Calculations on cubic PuCaRb2O6 [Fm-3m] with DFT (r2SCAN) yield a computed smallest direct gap of 0.66 eV and a computed SOC-corrected band gap of 0.36 eV.